| Compound | Space group | System | Theory | Binding energy of one added F atom [eV] | Volume that one added F atom takes up [Å³] | Change of the cell's net moment with one F atom added [μB] |
|---|---|---|---|---|---|---|
| orthorhombic HfSc₄N₅ | #71 | interstitial F atom | DFT-r2SCAN | 0.48 | 12.4 | 0.00 |